Computed values

Formula  Space group  Theory  Calculated E_g^dir [eV]
Tl3SCl  C2/m  HSE06  1.57